## (110) AgFeSc2 surface [P4/mmm, #123], thickness t = 6.6 Å
HSE06 results
remark: doubtful
near-Fermi-level density of states (DOS, window half-width ≈ 0.2 eV): 0.635 states/eV per atom